Compound, Symmetry, Method, Result
MgAu7, Fm-3m, r2SCAN+rVV10, unit cell volume 549.4 Å³; number of atoms in the cell 32; volume per atom 17.17 Å³
CuScO3, P63/mmc, r2SCAN+rVV10, unit cell volume (10 atoms) 106.7 Å³
HfW8Al, C2/m, r²SCAN, unit cell volume (Z = 2) 324.0 Å³
TiCr3, Immm, r²SCAN, unit cell volume 99.32 Å³; number of atoms in the cell 8; volume per atom 12.41 Å³
SnPbSeTe, C2, SCAN, unit cell volume (16 atoms) 501.9 Å³
ZnSn, P-6m2, PET-OMAD-S (machine-learned potential), unit cell volume (Z = 1) 42.78 Å³
SrMgAg2Ga2, P-3m1, MS0, unit cell volume (6 atoms) 132.6 Å³; volume per atom 22.10 Å³
Ag4B4TeSSe6, P1, r²SCAN, unit cell volume 307.1 Å³; number of atoms in the cell 16
CaCdBr4, P2/m, PBE+D3(BJ), unit cell volume (Z = 1) 182.6 Å³
Sr2Cd6In, Cmcm, r²SCAN, unit cell volume 929.2 Å³; number of atoms in the cell 36
HfZrC2, P4/mmm, LDA, unit cell volume 49.08 Å³; number of formula units Z 1; volume per atom 12.27 Å³
fcc Ir, Fm-3m, LDA, unit cell volume (4 atoms) 55.26 Å³; volume per atom 13.82 Å³